DFT results

monoclinic Be$_{3}$Pb$_{3}$S$_{2}$Se$_{4}$ (Cm) by DFT (PBEsol) → unit-cell volume (24 atoms) 582.4 Å³, volume per atom 24.26 Å³
trigonal Al$_{3}$GaAs$_{2}$Sb$_{2}$ (P3m1) by HSE06 hybrid DFT → unit-cell volume 208.6 Å³, number of formula units Z 1, volume per atom 26.07 Å³
tetragonal Ru$_{2}$ZrSc (I4/mmm) by vdW-DF2 → unit-cell volume (Z = 2) 144.4 Å³
Rh2HfGa (I4/mmm) by r2SCAN meta-GGA → unit-cell volume 122.2 Å³, number of atoms in the cell 8
rhombohedral InAg$_{2}$ (R3m) by DFT-LDA → unit-cell volume (hexagonal axes, Z = 3) 161.9 Å³, volume per atom 17.99 Å³
orthorhombic Ta$_{2}$O$_{5}$ (Cmmm) by DFT (PBE) → unit-cell volume 197.8 Å³, number of formula units Z 2
braunite Mn$_{7}$SiO$_{12}$ by vdW-DF3-opt2 → unit-cell volume (Z = 8) 1659 Å³, volume per atom 10.37 Å³
defect chalcopyrite Ga$_{2}$ZnTe$_{4}$ by r2SCAN meta-GGA → unit-cell volume (Z = 2) 430.9 Å³